DFT results

Within DFT-PBEsol, Ti4CN2 (I4/mmm, #139) is found to have a min. optical phonon freq. at Γ (imag. as negative) of 238.7 cm⁻¹, a 300 K lattice-scattering resistivity in the basal plane of 31.74 micro-ohm cm, an e-ph resistivity at 300 K (I ∥ c) of 36.82 micro-ohm cm, an electron-phonon interaction constant lambda of 0.553 and an electronic mean free path at T = 300 K of 3.322 nm.